Compound	Symmetry	System	Functional	Lowest Γ-point phonon frequency excluding acoustic modes (imaginary reported as negative) [cm^-1]
Ca2Ti2SnSiO10	C2	+2.25% biaxial strain in (010), no Poisson relaxation	PET-OMAD-S (machine-learned potential)	-208.4